DFT results

compound	space group	method	result
In2Ga2NAs3	Pmm2, orthorhombic	r²SCAN	volume of the conventional unit cell 175.6 Å³; number of formula units Z 1
Mg3NiCr8O16	Cm	PBE+U	unit-cell volume (Z = 2) 607.0 Å³
InAlO3	C2/m, monoclinic	SevenNet-0 (machine-learned potential)	unit cell volume 227.0 Å³; number of atoms in the cell 20
Ru2Cu	R32, rhombohedral	r²SCAN	cell volume (hexagonal axes) 234.1 Å³; number of atoms in the cell 18
AlB3N4	R3m, rhombohedral	GGA-PBEsol	volume of the unit cell (hexagonal axes, 24 atoms) 167.5 Å³; volume per atom 6.978 Å³
Ag20Bi3RuF32	I-4, tetragonal	r²SCAN	unit cell volume (112 atoms) 1548 Å³; volume per atom 13.82 Å³
HfTa2W4	R-3m, rhombohedral	r²SCAN	unit cell volume (hexagonal axes) 2255 Å³; number of atoms in the cell 126
Lu2S3	R-3m, rhombohedral	HSE06+D3	unit-cell volume (hexagonal axes) 382.7 Å³; number of atoms in the cell 15
Li2In2GeSe6	Cc, monoclinic	r2SCAN+D4	unit cell volume 1143 Å³; number of formula units Z 4; volume per atom 25.97 Å³
Fr2Se2S	Cmc21, orthorhombic	GGA-PBEsol	volume of the unit cell 756.6 Å³; number of atoms in the cell 20
HfWSi4	F222, orthorhombic	MACE-MPA-0 (machine-learned potential)	cell volume (Z = 4) 354.5 Å³; volume per atom 14.77 Å³
CoAgAl2	P4/mmm, tetragonal	PET-OMat-S (machine-learned potential)	volume of the conventional unit cell (4 atoms) 56.29 Å³